First-principles data

Task: estimate the r²SCAN result for Zr₄NiSn in P4/mcc, #124.
Answer: total spin magnetic moment with spin-orbit coupling 0.12 μB per formula unit

Task: estimate the r²SCAN result for Sc5Co4Sn in P4/mmm.
Answer: total spin magnetic moment with spin-orbit coupling 1.66 μB per formula unit

Q: What does r²SCAN give for Ta₃Mn₃C in I4₁md, #109?
A: The total spin magnetic moment with spin-orbit coupling is 2.27 μB per formula unit.

Q: What does r²SCAN give for Y₅Au₂In in I4/mcm, #140?
A: The total spin magnetic moment with spin-orbit coupling is 0.79 μB per formula unit.

Q: What does r²SCAN give for La₄Ir₆O₁₉ in I23, #197?
A: The total spin magnetic moment with spin-orbit coupling is 1.74 μB per formula unit.

Q: What does r²SCAN+rVV10 give for RbTl₂U₃Se₈ in Cm, #8?
A: The total spin magnetic moment with spin-orbit coupling is 4.72 μB per formula unit.

Q: What does r²SCAN give for La5Sc4Pt4 in I4/m?
A: The total spin magnetic moment with spin-orbit coupling is 0.03 μB per formula unit.

Q: What does r²SCAN give for Sc₇Pd₂Te₂ in Imm2, #44?
A: The total spin magnetic moment with spin-orbit coupling is 0.07 μB per formula unit.

Q: What does r²SCAN give for Sr₄Pd₂Pt in R3̄m, #166?
A: The total spin magnetic moment with spin-orbit coupling is 0.35 μB per formula unit.

Task: estimate the r²SCAN result for Ba₇Ir₁₂B₁₂ in R3̄m, #166.
Answer: total spin magnetic moment with spin-orbit coupling 0.90 μB per formula unit

Q: What does r²SCAN give for LiPa₈S₁₇ in C2/m, #12?
A: The total spin magnetic moment with spin-orbit coupling is 6.21 μB per formula unit.

Task: estimate the r²SCAN result for A15 Zr₃Sn.
Answer: total spin magnetic moment with spin-orbit coupling 0.73 μB per formula unit

Task: estimate the r²SCAN result for Sr₄Sn₂N in I4₁/amd, #141.
Answer: total spin magnetic moment with spin-orbit coupling 0.43 μB per formula unit

Q: What does r²SCAN+U give for RbK4Pu3O12 in I4/m?
A: The total spin magnetic moment with spin-orbit coupling is 4.68 μB per formula unit.

Task: estimate the r²SCAN+rVV10 result for Y7BiSe5 in Cmcm.
Answer: total spin magnetic moment with spin-orbit coupling 0.84 μB per formula unit